DFT results

Formula & Space group & Case & Theory & Result \\
\hline
La4In4SeS & C2/m & - & DFT-PBEsol & lowest ω_opt(Γ) (< 0 if imaginary) 54.61 cm-1 \\
corundum-type Mg4Ta2O9 & P-3c1 & interstitial Ta & DD-RSH-CAM & trap level Et − Ev (0/1+) 6.12 eV; trap depth Ec − Et (0/1+) 1.75 eV; trap level Et − Ev (1−/0) 6.46 eV; trap depth Ec − Et (1−/0) 1.41 eV \\
BiMnAlO5 & Pbam & - & r2SCAN+U & Mn quadrupolar coupling constant CQ (absolute value) 23.2 MHz; position of the highest-frequency peak in the manganese NQR spectrum 6.91 MHz; principal component of the electric field gradient at the aluminum site 2.28 ×10²¹ V/m²; electric field gradient asymmetry η at the aluminum nucleus 0.22; Al quadrupolar coupling constant CQ (absolute value) 8.08 MHz; position of the highest-frequency peak in the aluminum NQR spectrum 2.40 MHz \\
Ba4Ag3Zn & Pmm2 & - & DFT-r2SCAN & PDOS(EF) of barium 5d orbitals per eV per atom of Ba 1.04; PDOS(EF) of silver 4d orbitals per eV per atom of Ag 0.028; PDOS(EF) of zinc 3d orbitals per eV per atom of Zn 0.005 \\